CuBi (space group P63/mmc); r2SCAN; volume of the conventional unit cell (Z = 2): 85.09 Å³
Ga3AlS6 (space group P1); PBEsol; conventional cell volume: 213.4 Å³; number of atoms in the cell: 10
PuLiO4 (space group P21/c); r2SCAN; cell volume V: 155.0 Å³; number of atoms in the cell: 12; volume per atom: 12.92 Å³
CsRb3Se2 (space group P-4m2); r2SCAN; unit-cell volume (6 atoms): 271.8 Å³
Al3InP2As2 (space group Amm2); r2SCAN; cell volume: 366.1 Å³; number of formula units Z: 2
VMnCsF6 (space group P-31m); r2SCAN; unit cell volume (Z = 2): 332.7 Å³; volume per atom: 18.48 Å³
Hf2N2Se (space group P63/mmc); r2SCAN; unit cell volume (10 atoms): 149.3 Å³
RhAcGe (space group Pnma); r2SCAN; cell volume V (12 atoms): 265.9 Å³
FeRh4Cu (space group P4/mmm); r2SCAN; volume of the conventional unit cell (Z = 1): 79.08 Å³
BaRh2Ge2 (space group I4/mmm); r2SCAN; conventional cell volume: 214.0 Å³; number of formula units Z: 2; volume per atom: 21.40 Å³
Cd5W2V5Ti2 (space group P4/mmm); r2SCAN; cell volume: 236.0 Å³; number of atoms in the cell: 14
Ni2PO4Cl (space group I41/amd); r²SCAN+U; volume of the conventional unit cell: 400.0 Å³; number of atoms in the cell: 32; volume per atom: 12.50 Å³
CdLaAsO (space group P4/nmm); LDA; unit cell volume (Z = 2): 156.9 Å³
Y2CoZn2 (space group C2/m); r2SCAN; unit cell volume (20 atoms): 405.8 Å³; volume per atom: 20.29 Å³
RuW2Ta3 (space group P4/mmm); SOGGA; cell volume (6 atoms): 96.77 Å³; volume per atom: 16.13 Å³
InGe2Sb (space group I-42d); PBEsol; unit cell volume (16 atoms): 461.8 Å³; volume per atom: 28.86 Å³
Mo2Hf2I5Cl9 (space group P1); r²SCAN+U; volume of the unit cell (18 atoms): 641.5 Å³
PtPdCaGe2 (space group I-4m2); r2SCAN; unit cell volume (Z = 2): 188.3 Å³; volume per atom: 18.83 Å³
UGeO4 (space group I41/amd); PBEsol+U; volume of the unit cell (24 atoms): 328.7 Å³; volume per atom: 13.70 Å³
SnSi2Ge3 (space group C222); GFN1-xTB (tight binding); unit cell volume (24 atoms): 586.4 Å³
tetragonal spinel copper chromite; r²SCAN+U; unit cell volume (Z = 4): 285.3 Å³; volume per atom: 10.19 Å³
HfAg2BeTe3Se (space group P1); PET-OMAD-S (machine-learned potential); conventional cell volume (Z = 1): 221.8 Å³; volume per atom: 27.73 Å³
Ta2TiZnO8 (space group P2); r²SCANh; volume of the unit cell (12 atoms): 131.0 Å³
Cu8Ni3Co (space group P-3m1); PBEsol; unit-cell volume: 131.5 Å³; number of formula units Z: 1; volume per atom: 10.96 Å³
GeSi2O6 (space group C2); MACE-MPA-0 (machine-learned potential); volume of the unit cell: 244.8 Å³; number of atoms in the cell: 18
YNi5P2 (space group Immm); r2SCAN; unit cell volume (Z = 2): 203.8 Å³
SnBe2SiN4 (space group Ama2); AM05; cell volume: 309.5 Å³; number of atoms in the cell: 32
SnAuZnLi (space group F-43m); PBEsol; volume of the unit cell: 274.4 Å³; number of formula units Z: 4
InCu (space group R-3m); PBE; volume of the unit cell (hexagonal axes): 111.7 Å³; number of formula units Z: 3; volume per atom: 18.62 Å³
GaRh3 (space group Pm-3m); PBEsol; unit cell volume: 54.42 Å³; number of formula units Z: 1; volume per atom: 13.61 Å³
Ni12Ti3Zr (space group Pnnm); r2SCAN; cell volume: 376.0 Å³; number of atoms in the cell: 32
Au2RbBr6Cl (space group Cc); r²SCAN+rVV10; unit-cell volume (Z = 4): 1241 Å³